DFT results

rutile GeO2 (P4_2/mnm, no. 136), aluminum incorporated on the germanium sublattice by PBE0 -> transition level above valence band (0/-1) 0.63 eV
Cu2CdGeSe2S2 (Fmm2, no. 42), fluorine incorporated on the sulfur sublattice by r2SCAN with HSE06 band edges -> transition level above valence band (+1/-1) 0.97 eV, transition level below conduction band (+1/-1) 0.25 eV
Ba2WO3F4 (Cc, no. 9), interstitial tungsten by HSE06 (remark: further charges may be stable) -> transition level above valence band (+3/+1) 3.98 eV, transition level below conduction band (+3/+1) 1.32 eV, transition level above valence band (+1/0) 4.78 eV, transition level below conduction band (+1/0) 0.51 eV
hexagonal BaTiO3, vacant titanium site, crystallographic site 4f, x/a = 1/3, y/b = 2/3, z/c = 0.65 by r2SCAN with HSE06 band edges (remark: The perfect crystal gains by a distortion that a defect or a carrier set off in another calculation, so it is probably unstable at 0 K, and these numbers are for the undistorted form) -> transition level above valence band (+2/+1) 0.36 eV, transition level below conduction band (+2/+1) 2.95 eV, transition level above valence band (+1/0) 0.79 eV, transition level below conduction band (+1/0) 2.53 eV, transition level above valence band (0/-4) 0.97 eV, transition level below conduction band (0/-4) 2.34 eV
a-HfO2, platinum incorporated on the hafnium site, arithmetic mean over sites by HSE06 (remark: this method failed its lab check; a learned potential made the glass) -> transition level above valence band (+1/0) 1.00 eV, transition level below conduction band (+1/0) 4.61 eV, transition level above valence band (0/-1) 2.74 eV, transition level below conduction band (0/-1) 2.88 eV, transition level above valence band (-1/-2) 2.17 eV, transition level below conduction band (-1/-2) 3.45 eV
sinoite (Si2ON2), sulfur incorporated on the nitrogen sublattice by r2SCAN with HSE06 band edges -> transition level above valence band (+1/-1) 4.64 eV, transition level below conduction band (+1/-1) 1.96 eV, transition level above valence band (-1/-2) 5.58 eV, transition level below conduction band (-1/-2) 1.02 eV, transition level above valence band (-2/-3) 5.72 eV, transition level below conduction band (-2/-3) 0.88 eV
InGa3As4 (P-43m, no. 215), silicon incorporated on the gallium sublattice by r2SCAN+rVV10 with HSE06 band edges (remark: further charges may be stable) -> transition level above valence band (+1/0) 0.99 eV, transition level below conduction band (+1/0) 0.01 eV
KNd(SO4)2·H2O (P2_1/c, no. 14), nitrogen incorporated on the oxygen sublattice, 4e site (0.3, 0.54, 0.53) by r2SCAN with HSE06 band edges (remark: 4f levels left out) -> transition level above valence band (+1/0) 2.18 eV, transition level below conduction band (+1/0) 5.35 eV, transition level above valence band (0/-1) 3.52 eV, transition level below conduction band (0/-1) 4.01 eV
LaPdSbO6 (P312, no. 149), vacant palladium site by r2SCAN with HSE06 band edges (remark: further charges may be stable) -> transition level above valence band (+1/0) 1.27 eV, transition level below conduction band (+1/0) 2.28 eV, transition level above valence band (0/-1) 1.62 eV, transition level below conduction band (0/-1) 1.93 eV, transition level above valence band (-1/-2) 1.81 eV, transition level below conduction band (-1/-2) 1.74 eV
AgIn(SO4)2 (C2/m), interstitial Ag by DD-RSH-CAM -> transition level above valence band (+1/-1) 5.27 eV, transition level below conduction band (+1/-1) 1.81 eV
Sr3GeO5 (P4/ncc), interstitial Ge by r2SCAN with HSE06 band edges (remark: further charges may be stable) -> transition level above valence band (-1/-2) 3.94 eV
tetragonal SrHfO3 (I4/mcm, no. 140), nitrogen incorporated on the oxygen sublattice, site at 0 0 0.25, multiplicity 4, Wyckoff letter a by r2SCAN with HSE06 band edges (remark: The perfect crystal gains by a distortion that a defect or a carrier set off in another calculation, so it is probably unstable at 0 K, and these numbers are for the undistorted form) -> transition level above valence band (+3/+2) 1.05 eV, transition level below conduction band (+3/+2) 4.68 eV, transition level above valence band (0/-1) 2.03 eV, transition level below conduction band (0/-1) 3.69 eV
rhombohedral BiI3, fluorine incorporated on the iodine sublattice by HSE06 -> transition level above valence band (0/-2) 2.47 eV, transition level below conduction band (0/-2) 0.61 eV
a-Si4N2O5, hydrogen interstitial defect, arithmetic mean over sites by HSE06 (remark: this method failed its lab check in oxides; a learned potential made the glass; HSE06 spreads holes too much in silica; the carrier often lies away from the defect) -> transition level above valence band (+1/0) 3.45 eV, transition level below conduction band (+1/0) 2.00 eV, transition level above valence band (0/-1) 2.51 eV, transition level below conduction band (0/-1) 2.94 eV
Sr2CaWO6 (I4/m), O vacancy, site 4e at 0 0 0.27 by r2SCAN with HSE06 band edges (remark: further charges may be stable; The perfect crystal gains by a distortion that a defect or a carrier set off in another calculation, so it is probably unstable at 0 K, and these numbers are for the undistorted form) -> transition level above valence band (+2/+1) 3.50 eV, transition level below conduction band (+2/+1) 1.03 eV
zinc-blende GeSi, tungsten incorporated on the silicon sublattice by r2SCAN with HSE06 band edges (remark: further charges may be stable) -> transition level above valence band (0/-1) 1.04 eV, transition level below conduction band (0/-1) 0.06 eV